ZnMoO4 (space group C2/c, No. 15) was studied in PET-OMat-S (machine-learned potential), where its conventional cell volume equals 290.7 Å³, its number of formula units Z equals 4 and its volume per atom equals 12.11 Å³.
rock-salt MgS (space group Fm-3m, No. 225) was studied in AM05, where its conventional cell volume (Z = 4) equals 139.5 Å³.
Within SCAN+rVV10, RhPtAl2 (space group Fm-3m) is found to have a conventional cell volume (16 atoms) of 214.0 Å³.
Within HSE03, Ba4Zn6TlGaSn8 (space group I-42m, No. 121) is found to have a conventional cell volume (Z = 2) of 1077 Å³ and a volume per atom of 26.93 Å³.
Cs2HgO2 (space group I4/mmm, No. 139) was studied in PET-MAD-S 1.6 (machine-learned potential), where its conventional cell volume equals 284.6 Å³ and its number of formula units Z equals 2.
Zr5VSb2 (space group I4/mcm) was studied in r²SCAN, where its conventional cell volume equals 696.0 Å³ and its number of formula units Z equals 4.
NaSrInO3 (space group C2/m) was studied in HSE06, where its conventional cell volume equals 328.6 Å³, its number of atoms in the cell equals 24 and its volume per atom equals 13.69 Å³.
YAlO3 (space group R-3c, No. 167) was studied in PBEsol, where its conventional cell volume (hexagonal axes, Z = 6) equals 301.4 Å³.
Within r²SCAN, LaZrIr (space group P4/nmm, No. 129) is found to have a conventional cell volume of 149.2 Å³ and a number of atoms in the cell of 6.
Fe2MnSn (space group Cmcm, No. 63) was studied in PBE, where its conventional cell volume equals 225.8 Å³ and its number of formula units Z equals 4.
Within LDA, Cd2Si2PSbAs2 (space group C2, No. 5) is found to have a conventional cell volume of 381.1 Å³ and a number of atoms in the cell of 16.
Zr3Pd4Si4 (space group Immm, No. 71) was studied in r²SCAN, where its conventional cell volume (22 atoms) equals 355.1 Å³.
Zr3NbSe8 (space group Pmm2, No. 25) was studied in GFN1-xTB (tight binding) (remark: doubtful: it relaxed to a cell whose proportions differ from the given one's by over 8%), where its conventional cell volume equals 287.2 Å³ and its number of formula units Z equals 1.
YNbO2S2 (space group P-4m2, No. 115) was studied in PBE, where its conventional cell volume (6 atoms) equals 101.1 Å³.
YPd2Ge2 (space group I4/mmm, No. 139) was studied in LDA, where its conventional cell volume (10 atoms) equals 173.4 Å³.
In3B2SbAs4 (space group Imm2, No. 44) was studied in PBEsol, where its conventional cell volume (20 atoms) equals 453.9 Å³ and its volume per atom equals 22.70 Å³.
C10F8 (space group P21/c) was studied in rVV10, where its conventional cell volume (Z = 2) equals 431.3 Å³.
ordered Cd0.375Zn0.625 (space group Pmm2, No. 25) was studied in PBEsol, where its conventional cell volume (8 atoms) equals 135.5 Å³.
InGa3N4 (space group P3m1, No. 156) was studied in PET-OMat-S (machine-learned potential), where its conventional cell volume equals 102.5 Å³ and its number of formula units Z equals 1.
RhCu2Al3 (space group Cmmm) was studied in MACE-MPA-0 (machine-learned potential), where its conventional cell volume (Z = 2) equals 158.8 Å³.
Within r²SCAN, NiZn5Ga (space group C2/m) is found to have a conventional cell volume (Z = 4) of 402.9 Å³.
Within rVV10, Rh2Si (space group Pnma, No. 62) is found to have a conventional cell volume (12 atoms) of 165.1 Å³.
Within HSE06, CaO (space group P63/mmc, No. 194) is found to have a conventional cell volume of 65.60 Å³ and a number of atoms in the cell of 4.
CuAu-ordered InGaP2 was studied in PBEsol, where its conventional cell volume equals 92.31 Å³ and its number of formula units Z equals 1.